Simulation summary

When monoclinic P$_{5}$Sc (space group P2$_{1}$/m, monoclinic) (at a temperature of 600 K) is calculated with DFT-r2SCAN, the percentage ratio of third-order to harmonic forces under classical thermal sampling is 22, the percent of heat-carrying phonon scattering due to four-phonon processes is 9 and the coherence contribution to lattice thermal conductivity in percent is 5. When GdSI (space group Pmmn) (at 600 K) is calculated with r2SCAN+rVV10, the percentage ratio of third-order to harmonic forces under classical thermal sampling is 27, the percent of heat-carrying phonon scattering due to four-phonon processes is 38 and the coherence contribution to lattice thermal conductivity in percent is 10.